DFT results

DFT-r2SCAN gives the (010) surface of Ga3AlN4 (Pm, no. 6) an E_surf of 2.15 J m-2. DFT-PBEsol predicts that the (100) surface of MgHf2In3 (Cmmm, no. 65) (4.2 Å film) has an E_surf of 1.52 J m-2. DFT-r2SCAN gives the (120) surface of MgZnO2 (Pna21, no. 33) an E_surf of 1.30 J m-2. DFT-r2SCAN gives the (100) surface of MnFeCo2 (P4/mmm) an E_surf of 2.61 J m-2. HISS gives the (101) surface of Y2Pd2Ga (P4/mbm, no. 127) (11.5 Å film) (remark: doubtful: it includes the strain energy of another functional's geometry) an E_surf of 1.23 J m-2. DFT-r2SCAN predicts that the (011) surface of K3LiGe4 (Pnma, no. 62) has an E_surf of 0.36 J m-2. DFT-r2SCAN predicts that the (001) surface of Ta2ZnAl5 (P4/mmm, no. 123) has an E_surf of 2.14 J m-2. r2SCAN+rVV10 gives the (001) surface of Cu2HgSiS4 (I-42m, no. 121) (remark: may be polar) an E_surf of 1.37 J m-2. DFT-r2SCAN predicts that the (100) surface of α-SrCN2 (outermost layer N, subsurface Sr) has an E_surf of 0.45 J m-2. DFT-r2SCAN gives the (116) surface of Mn4Rh2IrGa (I-4m2) an E_surf of 1.86 J m-2. DFT-r2SCAN gives the (310) surface of zircon-type ScVO4 (I41/amd, no. 141) an E_surf of 0.77 J m-2. DFT-r2SCAN gives the (101) surface of YSi3 (I4/mmm, no. 139) (outermost layer 2 Si, subsurface Si) an E_surf of 0.89 J m-2. DFT-r2SCAN predicts that the (114) surface of W7N (I4/m) has an E_surf of 3.27 J m-2. DFT-r2SCAN gives the (100) surface of BaCaSn (Pnma, no. 62) an E_surf of 0.57 J m-2. DFT-r2SCAN gives the (101) surface of VGa (P4/mmm, no. 123) (outermost layer VGa, subsurface VGa) an E_surf of 1.29 J m-2. r2SCAN+rVV10 gives the (10-10) surface of Bi2Nb3Te5 (R3m, no. 160) (remark: may be polar) an E_surf of 1.04 J m-2.